Computed values

SmPaGe2O8 in I-4m2 was studied in DFT (r2SCAN) (remark: 4f levels left out), where its energy above hull equals 30 meV/atom and its density equals 6.70 g/cm³.

Within DFT (r2SCAN), AcBrF$_2$ in Cmcm is found to have an energy above hull of 22 meV/atom, a cohesive energy of 5.50 eV/atom, a density of 6.49 g/cm³ and a formation energy with spin-orbit coupling of -3.839 eV/atom.

amorphous Ti43Nb29Si28 oxide was studied in r2SCAN+rVV10 (remark: a learned potential made the glass), where its electronic dielectric constant equals 4.08 and its static dielectric constant equals 16.4.

Within DFT (LDA), Bi$_{Sn}$ (site 2 of 2) in SnGeO$_4$ in Pmmm (1 out of 6) (remark: doubtful: it includes the strain energy of another functional's geometry) is found to have a substitution energy of 4.17 eV.

Within DFT (r2SCAN), Cs$_2$NaVO$_4$ in P2$_1$/m (T = 300 K) is found to have a frequency below which heat is carried in 100 nm grains (50%) of 35 cm-1 and a frequency below which heat is carried in 100 nm grains (90%) of 150 cm-1.

Within PBEsol+SOC, Bi$_4$As$_2$Se$_3$S in Cm (remark: doubtful: it includes the strain energy of another functional's geometry) is found to have an energy of mixing from Bi2AsS2 and Bi2AsSe2 in the C2/m structure of 1.219 meV/atom.

Cs2Np2(PO4)F7 in P21/c was studied in DFT (r2SCAN), where its mean electron effective mass equals 18.00 electron masses.

Cu$_2$ZrTe$_3$ in C2/m was studied in r2SCAN+rVV10, where its field gradient Vzz (Zr) equals -4.81 ×10²¹ V/m², its field gradient's asymmetry (Zr) equals 0.10, its quadrupole coupling size (Zr) equals 20.5 MHz and its highest NQR line (Zr) equals 6.13 MHz.